| formula | symmetry | functional | remark | result |
|---|---|---|---|---|
| Sr₂NbMoO₆ (strontium niobium molybdenum oxide) | C2/m, No. 12 | r2SCAN+U | - | magnetic moment 0.00 μB/formula unit |
| Cs₄Li₃MgSbTe₃ | C2/m, No. 12 | HSE06+D3 | - | magnetic moment per formula unit 0.00 μB |
| GdNdO₂ (gadolinium neodymium oxide) | R3̄m, No. 166 | HSE06 | another spin order may be lower | magnetic moment per formula unit 10.45 μB |
| Rb₂Pt₃S₄ (rubidium platinum sulfide) | Fmmm, No. 69 | HSEsol | - | magnetic moment 0.00 μB/formula unit |
| LiLa₂RuO₆ (lithium lanthanum ruthenium oxide) | P2₁/c, No. 14 | PBE | not the ground state | total magnetic moment 3.0 μB/formula unit |
| Eu-Cu-Al compound EuCu₂Al | R3̄m, No. 166 | optB88-vdW+U | another spin order may be lower | net magnetic moment per f.u. 7.20 μB |
| Sr-In-Al compound SrInAl | C2/m, No. 12 | r2SCAN | - | net moment 0.00 μB/formula unit |
| CsK₂MnBr₅ (cesium potassium manganese bromide) | I4/mcm, No. 140 | r2SCAN+U+rVV10 | - | magnetic moment per formula unit 0.00 μB |
| CsCu₃O₂ (cesium copper oxide) | P3̄m1, No. 164 | r2SCAN | - | magnetic moment 0.00 μB/formula unit |
| KBaTiF₆ (potassium barium titanium fluoride) | C2/c, No. 15 | r2SCAN+U | - | magnetic moment per formula unit 1.00 μB |
| Sc3In | Pm-3m | r2SCAN | - | net magnetic moment 1.90 μB per formula unit |
| Ta3CoW2Mo3 | R3 | PBEsol | another spin order may be lower | total spin moment per formula unit 1.59 μB |
| Ni-Cu compound NiCu | R3̄m, No. 166 | TM | - | net moment 0.43 μB/formula unit |
| LaBN2 | R-3c | HSE06 | - | total magnetic moment per formula unit 0.00 μB |
| Fe2Te4O11 | P21/c | r2SCAN+U | - | magnetic moment 0.00 μB per formula unit |
| AuScS2 | R-3m | r2SCAN+rVV10 | - | net moment per formula unit 0.00 μB |